BiLiS2 (R-3m); r2SCAN shifted to the HSE06 gap; ordinary-ray index of refraction at a wavelength of 589 nm: 3.51; refractive index along the c axis at 589 nm: 3.36